DFT results

oxide argyrodite Li6O(PO4)Br, valence-band holes by r2SCAN+SOC (remark: The holes are so heavy that they may hop rather than move in bands, which the calculation assumes) => S (300 K, doping 1e+18 cm⁻³) 833 μV K⁻¹, S (300 K, doping 1e+19 cm⁻³) 635 μV K⁻¹, S (300 K, doping 1e+20 cm⁻³) 437 μV K⁻¹, S (300 K, doping 1e+21 cm⁻³) 241 μV K⁻¹
Ag2CrF7 [C2/c] by r2SCAN+U => E_f -1.92 eV/atom
Hf4CuGaC2 [P-6m2], Li substituting for Cu, 1 in 4 by MS0 => average DOS within approximately ±0.4 eV of the Fermi level 0.482 states/eV per atom
Ca2Au12Zn5 [No. 166] by r²SCAN => Ca 3d PDOS at EF (states/eV/Ca atom) 0.38, Au 5d PDOS at EF (states/eV/Au atom) 0.077, Zn 3d PDOS at EF (states/eV/Zn atom) 0.007
C11H16ClN5O2 [No. 9] by r2SCAN+rVV10 => B0 14 GPa
Sr3Ir4Zn4 [No. 217] by r²SCAN => imaginary part of the dielectric constant due to interband transitions at 3 eV 6.3, imaginary part of the dielectric constant due to interband transitions at 5 eV 4.6
TaNi4Ir [No. 216] by r²SCAN => density of states at the Fermi level 0.62 per eV per atom
Cs2AgAuS2 [No. 187] by LDA+SOC => average volume per atom 26.8 A^3/atom
Lu8O8H7F [No. 160], under 10 GPa by HSE => (V − V0)/V0 -6.624 %
HfPd5Ge [P4/mmm] by r²SCAN => average volume per atom 16.0 A^3/atom
AgGaGeTe4 [I-4] by r2SCAN+rVV10 => average QTAIM atomic volume of Ag 24.7 Å3, average QTAIM atomic volume of Ga 18.4 Å3, average QTAIM atomic volume of Ge 20.8 Å3, average QTAIM atomic volume of Te 37.9 Å3
paramelaconite (Cu4O3) by r2SCAN+U => modulus of rigidity 21 GPa, modulus of elasticity 61 GPa
Ti6Fe5Ge [No. 71] by r²SCAN => saturation magnetisation μ_0M_s 0.19 T, P(EF) 18 %
WRh5Pt6 [No. 71] by r²SCAN => density of states at the Fermi level 1.18 per eV per atom
Ba2Au5Ge2 [No. 123] by r²SCAN => average Bader charge of Ba 1.43 e, average Bader charge of Au -0.72 e, average Bader charge of Ge 0.37 e
MgAu4Al2 [No. 194] by r²SCAN => modulus of rigidity 25.2 GPa, modulus of elasticity 70.8 GPa, ν 0.40, volumetric mass density 12.1 g/cc, incompressibility K 124 GPa, elastic anisotropy (universal index) 1.2